DFT results

[PET-MAD-S 1.6+D3(BJ) (machine-learned potential)] 2H-stannic sulfide (P3̄m1, No. 164), two-dimensional (2D) nanosheet, 2 layers: cleavage energy = 0.30 J/m2
[PBE+D3(BJ)] TiPtSe₃Te (Cm, No. 8), two-dimensional (2D) nanosheet, 2 layers: cleavage energy = 0.52 J/m2
[PET-OMAD-S+D3(BJ) (machine-learned potential)] HfSSe (P3m1, No. 156), two-dimensional (2D) nanosheet, 2 layers: cleavage energy = 0.71 J/m2
[PBE+D3(BJ)] titanium tin sulfide TiSnS₄ (C2/m, No. 12), two-dimensional (2D) nanosheet, 1 layer: cleavage energy = 0.39 J/m2
[r2SCAN+D3(BJ)] niobium tungsten sulfide NbWS₄ (Pmma, No. 51), two-dimensional (2D) nanosheet, 2 layers: cleavage energy = 0.49 J/m2
[SevenNet-l3i5+D3(BJ) (machine-learned potential)] 3R-gallium monoselenide, two-dimensional (2D) nanosheet, 2 layers: cleavage energy = 0.32 J/m2
[r2SCAN+D3(BJ)] gallium monotelluride (GaTe) (R3m, No. 160), two-dimensional (2D) nanosheet, 3 layers: cleavage energy = 0.26 J/m2
[rev-vdW-DF2] Ge2TeSe (Pmc21), sheet, 2 layers (remark: doubtful: the cells may differ in a second way, such as a distortion that only some of them made, so their differences needn't come from the stated change): cleavage energy = 0.44 J/m2
[PBE+D3(BJ)] WSSe (P3̄m1, No. 164), two-dimensional (2D) nanosheet, 2 layers: cleavage energy = 0.62 J/m2
[optB88-vdW] tantalum molybdenum selenide TaMoSe₄ (Cm, No. 8), two-dimensional (2D) nanosheet, 2 layers: cleavage energy = 0.45 J/m2
[LDA] boron nitride (BN) (P6̄m2, No. 187), two-dimensional (2D) nanosheet, 1 layer: cleavage energy = 0.16 J/m2
[PBE+D3(BJ)] tungsten(IV) sulfide (WS₂) (P6₃/mmc, No. 194), two-dimensional (2D) nanosheet, 2 layers: cleavage energy = 0.58 J/m2